Simulation summary

- Sc3CuS (Cmcm): r2SCAN meta-GGA computed VBM–CBM gap 0.00 eV
- Bi₂Pd₃Sr (C2/m): r2SCAN meta-GGA average volume of strontium atoms by Bader partitioning 19.3 Å³, average volume of palladium atoms by Bader partitioning 21.1 Å³, average volume of bismuth atoms by Bader partitioning 27.2 Å³
- CrIr2 (Pnma): r²SCAN + SOC magnetic anisotropy constant K 2.47 MJ/m³, magnetocrystalline anisotropy energy 0.63 meV per magnetic atom
- UAsS (P4/nmm): r2SCAN meta-GGA unscreened Drude ħω_p 4.13 eV, lowest principal unscreened plasma frequency 0.76 eV, energy of the lowest plasmon mode 17.97 eV, absorptance averaged over the solar spectrum in the opaque limit 50 %, width of the hyperbolic frequency range 0.26 eV
- cubic perovskite barium zirconate(100) slab: HSE06, as a correction to r²SCAN+rVV10 (remark: from the mean of two faces 1.6 eV apart) surface ionization energy (HSE06) 5.44 eV, surface EA (HSE06) 0.73 eV
- CaSr₃O₈ (P2): MS2 (remark: doubtful) hole effective mass (harmonic mean over directions) 1.692 m0
- In₂RuSc (Cmcm): r2SCAN meta-GGA CIE 1976 lightness 78, CIELAB a* (+ red, − green) -1, CIELAB yellow-blue coordinate b* -1, C*ab 1
- SnAg₂Te₂Se (Cmc2₁): r²SCAN+rVV10 energy above hull (E_hull) 58 meV atom⁻¹, cohesive energy 3.07 eV/atom, density 5.97 g/cm^3, formation energy E_f calculated with spin–orbit coupling (SOC) -0.148 eV/atom
- AuAg3In2 (P3m1), Mg substituting for Ag (site 4 of 6), 1 in 24: DFT (PBEsol) substitution energy -0.48 eV
- cubic magnesium peroxide: MACE-MPA-0 (machine-learned potential) (remark: without LO-TO splitting) highest optical phonon frequency at Γ 764 1/cm
- Cu₂NaK₃P₂ (Pm): r2SCAN meta-GGA conduction-band effective mass 0.39 m0
- NiCu2 (I4/mmm), on the lattice of NiAu2: EAM (force field) minimum optical phonon frequency ω_min at the Γ point (imaginary modes negative) 78.25 1/cm